First-principles data

Ni6O7 (space group P-1), at 600 K by r²SCAN+U -> frequency below which heat is carried in 100 nm grains (50%) 92 cm-1, frequency below which heat is carried in 100 nm grains (90%) 204 cm-1
orthorhombic Ca3Se2S (space group Immm, orthorhombic), T/K = 600 by r²SCAN+rVV10 -> frequency below which heat is carried in 100 nm grains (50%) 92 cm-1, frequency below which heat is carried in 100 nm grains (90%) 156 cm-1
BaCuTiS3 (space group Cmcm), at 300 K by r2SCAN meta-GGA -> frequency below which heat is carried in 100 nm grains (50%) 70 cm-1, frequency below which heat is carried in 100 nm grains (90%) 157 cm-1
rhombohedral Sr3MoO6 (space group R-3, rhombohedral), T/K = 600 by r2SCAN meta-GGA -> frequency below which heat is carried in 100 nm grains (50%) 54 cm-1, frequency below which heat is carried in 100 nm grains (90%) 156 cm-1
monoclinic Ca6TeSe5 (space group C2/m, monoclinic), T/K = 300 by r²SCAN+rVV10 -> frequency below which heat is carried in 100 nm grains (50%) 79 cm-1, frequency below which heat is carried in 100 nm grains (90%) 132 cm-1
SiH (space group P-3m1), at 300 K by r²SCAN+rVV10 -> frequency below which heat is carried in 100 nm grains (50%) 112 cm-1
tetragonal RuSbO4 (space group I4_1md, tetragonal), T/K = 600 by r2SCAN meta-GGA -> frequency below which heat is carried in 100 nm grains (50%) 120 cm-1, frequency below which heat is carried in 100 nm grains (90%) 259 cm-1
monoclinic Sr2AgSbO6 (space group P2_1/c, monoclinic), T/K = 300 by r2SCAN meta-GGA -> frequency below which heat is carried in 100 nm grains (50%) 68 cm-1, frequency below which heat is carried in 100 nm grains (90%) 215 cm-1